Task: estimate the r2SCAN result for monoclinic Ge5As (space group No. 12).
Answer: cell volume V 233.0 Å³ and number of formula units Z 2

Q: What does PET-MAD-S 1.6+D3(BJ) (machine-learned potential) give for monoclinic W2SnS5Te (space group No. 8) (remark: doubtful: it relaxed to a cell whose proportions differ from the given one's by over 8%)?
A: The cell volume V is 383.3 Å³ and the number of formula units Z is 2.

Task: estimate the r2SCAN result for Ca3MgCdO5 (space group P3m1).
Answer: cell volume V (10 atoms) 135.5 Å³

Task: estimate the PBEsol result for orthorhombic CaPdAl2Si (space group No. 42).
Answer: cell volume V 364.3 Å³ and number of formula units Z 4

Task: estimate the HSE06 result for monoclinic La3NdGa4O12 (space group No. 6).
Answer: cell volume V 234.8 Å³ and number of atoms in the cell 20

Q: What does PET-OMat-S (machine-learned potential) give for Sc2Zn (space group I4/mmm)?
A: The cell volume V is 126.4 Å³ and the number of atoms in the cell is 6.

Q: What does r2SCAN+rVV10 give for La2Os2Cl (space group P63/mmc)?
A: The cell volume V (Z = 2) is 258.9 Å³.

Q: What does LDA give for tetragonal In2PSb (space group No. 122)?
A: The cell volume V is 456.0 Å³ and the number of formula units Z is 4.

Task: estimate the PBE result for cubic Sr2OsH6 (space group No. 225).
Answer: cell volume V 447.8 Å³ and number of formula units Z 4

Task: estimate the r2SCAN result for cubic LuCoTe (space group No. 216).
Answer: cell volume V (12 atoms) 234.0 Å³

Q: What does rev-vdW-DF2 give for K2ThBr6 (space group P-31m)?
A: The cell volume V is 355.6 Å³, the number of formula units Z is 1 and the volume per atom is 39.51 Å³.

Q: What does PBE+D3(BJ) give for Pt3SSe5 (space group R3)?
A: The cell volume V (hexagonal axes, 27 atoms) is 524.1 Å³ and the volume per atom is 19.41 Å³.

Task: estimate the r2SCAN+D3 result for layered perovskite distrontium ruthenate.
Answer: cell volume V 190.3 Å³ and number of atoms in the cell 14

Task: estimate the PBE result for Cd4HgS5 (space group I-4m2).
Answer: cell volume V 525.5 Å³ and number of atoms in the cell 20

Task: estimate the r2SCAN result for tetragonal AuPt2Zn (space group No. 123).
Answer: cell volume V 61.42 Å³ and number of formula units Z 1

Q: What does LDA give for orthorhombic CdZn2O3 (space group No. 36)?
A: The cell volume V (Z = 4) is 306.6 Å³.